K2Sr3Br8 (space group C2/m) was studied in r2SCAN+rVV10, where its V/N equals 40 Å^3/atom.

FeB-type zirconium monogermanide was studied in PBEsol, where its V/N equals 18 Å^3/atom.

C24H16Cl4Cu2FeN8 (space group P-1) was studied in r2SCAN+rVV10, where its V/N equals 11 Å^3/atom.

trigonal MoTaSi$_2$C$_4$ (space group P3m1, no. 156) was studied in SevenNet-0 (machine-learned potential), where its V/N equals 12 Å^3/atom.

Within HSE06, orthorhombic CaK$_2$H$_3$F (space group Immm, no. 71) (-0.5% biaxial strain in the (001) plane) is found to have a V/N of 19 Å^3/atom.

trigonal LiGeBiSe$_3$ (space group P3m1, no. 156) (P3m1 order with 50% unlike pairs) was studied in PBEsol, where its V/N equals 23 Å^3/atom.

Within r2SCAN, AlCr3S4 (space group Pm-3m) is found to have a V/N of 16 Å^3/atom.

Within r2SCAN+rVV10, monoclinic Ag$_8$Cd$_3$Ge$_4$WTe$_{12}$Se$_4$ (space group Cm, no. 8) is found to have a V/N of 30 Å^3/atom.